Computed values

crystal & space group & theory & remark & result \\
\hline
Al$_{3}$Ge$_{2}$La$_{2}$LuNi & Amm2 & PET-OMat-S (machine-learned potential) & - & unit-cell volume 379.0 Å³; number of atoms in the cell 18 \\
cesium tungstate (Cs$_{2}$WO$_{4}$) & P$\bar{3}$m1 & r2SCAN & - & volume of the conventional unit cell 335.9 Å³; number of atoms in the cell 14 \\
delafossite silver gallium oxide & R$\bar{3}$m & MS2 & - & volume of the conventional unit cell (hexagonal axes) 142.7 Å³; number of formula units Z 3 \\
rock-salt zinc telluride & Fm$\bar{3}$m & PET-OMat-S (machine-learned potential) & - & unit-cell volume (Z = 4) 193.4 Å³ \\
Y2(CO3)2(SO4) & P21212 & r2SCAN & - & conventional cell volume (30 atoms) 413.4 Å³ \\
CoPt2 & I41/amd & r2SCAN & - & unit cell volume (24 atoms) 340.2 Å³; volume per atom 14.18 Å³ \\
O$_{6}$TeW & P$\bar{3}$ & PBEsol & - & conventional cell volume 296.1 Å³; number of atoms in the cell 24 \\
MnCo & P4/mmm & PBEsol & not the ground state & unit cell volume 20.20 Å³; number of atoms in the cell 2 \\
tin monoselenide (SnSe) & Pnma & HSE06+D3 & - & conventional cell volume 201.8 Å³; number of formula units Z 4; volume per atom 25.22 Å³ \\
IrLi$_{2}$O$_{6}$Os & R3 & PET-OMat-S (machine-learned potential) & - & cell volume (hexagonal axes, 30 atoms) 301.2 Å³ \\
ordered Cd$_{0.75}$Hg$_{0.25}$Se & P$\bar{4}$3m & WC & - & volume of the conventional unit cell (8 atoms) 228.9 Å³ \\
corundum-type vanadium(III) oxide & - & vdW-DF-cx & - & volume of the conventional unit cell (hexagonal axes) 283.5 Å³; number of atoms in the cell 30 \\
La$_{3}$LuO$_{6}$ & P3m1 & MACE-MPA-0 (machine-learned potential) & - & unit cell volume 155.6 Å³; number of formula units Z 1 \\
HfNiS$_{4}$Zr & Cm & HISS & - & volume of the unit cell (Z = 2) 266.6 Å³; volume per atom 19.04 Å³ \\
HfReSe2Te2 & P-6m2 & rVV10 & - & unit cell volume (Z = 1) 156.0 Å³; volume per atom 26.00 Å³ \\
BiLaPb$_{2}$ & P4/mmm & LDA & - & conventional cell volume (Z = 1) 114.3 Å³; volume per atom 28.58 Å³ \\
Heusler Ru2MnSi & Fm-3m & PBEsol & - & cell volume 199.7 Å³; number of atoms in the cell 16; volume per atom 12.48 Å³ \\
CrNb$_{7}$ & I4/mmm & PBEsol & - & conventional cell volume 267.3 Å³; number of formula units Z 2 \\
W3FeS4 & P-1 & PBEsol & - & unit cell volume 257.4 Å³; number of formula units Z 2 \\
CaF$_{3}$Li & C222$_{1}$ & r2SCAN0 & - & cell volume 235.0 Å³; number of formula units Z 4 \\
BiCd$_{3}$I$_{3}$ & Pm & LDA & - & unit cell volume 269.0 Å³; number of formula units Z 1 \\
HfHgSe$_{2}$ & R$\bar{3}$m & vdW-DF3-opt1 & - & unit cell volume (hexagonal axes) 345.3 Å³; number of formula units Z 3 \\
GaMo$_{3}$O$_{6}$ & P$\bar{1}$ & r2SCAN & - & unit cell volume (Z = 2) 251.2 Å³ \\
CoRhRuTa & Pmmm & PBEsol & - & unit-cell volume (4 atoms) 53.72 Å³; volume per atom 13.43 Å³ \\